Benchmark for δ-YH2

Lattice constant a. Calculations give 5.12 Å with HSE06+D3, 5.201 Å with r²SCAN, 5.19 Å with HSE06, 5.235 Å with revPBE, 5.216 Å with BEEF-vdW, 5.114 Å with LDA, 5.189 Å with revTPSS, 5.188 Å with MS2, 5.193 Å with optB86b-vdW, 5.153 Å with HSEsol, 5.196 Å with SCAN, 5.153 Å with PBEsol, 5.19 Å with PBE0 and 5.206 Å with PBE. Experiment gives 5.207 Å (fluorite, 298 K) and 5.199 Å (fluorite type).

Heat capacity at 300 K. Calculations give 34.5 J/(K mol YH2) with PBEsol, quasi-harmonic to first order, at constant pressure. Measurements give 8.243 cal/(mol K) (heat capacity, 298 K).

Bulk modulus. Calculations give 91.65 GPa with optB88-vdW, 87.34 GPa with PBEsol, 85.08 GPa with r²SCAN, 70.96 GPa with PET-MAD-S 1.6 (machine-learned potential), 92.1 GPa with LDA and 93.73 GPa with MACE-MPA-0 (machine-learned potential). Experiment gives 86.4 GPa.

Debye temperature. Calculations give 510.7 K with LDA, 529.3 K with r²SCAN, 521.1 K with optB88-vdW, 481.9 K with PET-MAD-S 1.6 (machine-learned potential), 506.6 K with PBEsol and 550.5 K with MACE-MPA-0 (machine-learned potential). In the lab it is 537 K.

Formation energy. Calculations give -0.782 eV/atom with PBE0, -0.712 eV/atom with PBE, -0.814 eV/atom with SCAN, -0.631 eV/atom with revPBE, -0.899 eV/atom with LDA, -0.801 eV/atom with HSE06, -0.694 eV/atom with MACE-MPA-0 (a learned potential that was trained on PBE), at its own relaxed structure and not DFT's, -0.778 eV/atom with optB88-vdW, -0.799 eV/atom with r²SCAN, -0.791 eV/atom with PBEsol, -0.824 eV/atom with r2SCAN+rVV10, -0.814 eV/atom with PET-OMATPES (a learned potential that was trained on r2SCAN), at its own relaxed structure and not DFT's, -0.788 eV/atom with vdW-DF3-opt2 and -0.685 eV/atom with SevenNet-l3i5 (machine-learned potential). Measurements give -228 kJ/mol, or -0.788 eV/atom (formation enthalpy), -226 kJ/mol, or -0.782 eV/atom (formation enthalpy) and -54 kcal/mol, or -0.781 eV/atom (formation enthalpy, 298.15 K).

Density. Calculations give 4.414 g/cm³ with PBEsol, 4.28 g/cm³ with PBE, 4.32 g/cm³ with r2SCAN+rVV10 and 4.29 g/cm³ with r²SCAN. Measurements give 4.237 g/cm³ and 4.41 g/cm³.